* geikielite (magnesium titanate): DFT (r2SCAN) cell volume V (hexagonal axes) 307.0 Å³, number of atoms in the cell 30, volume per atom 10.23 Å³
* tantalum niobium carbide TaNbC2 in P-6: SevenNet-0 (machine-learned potential) cell volume V 147.0 Å³, number of atoms in the cell 12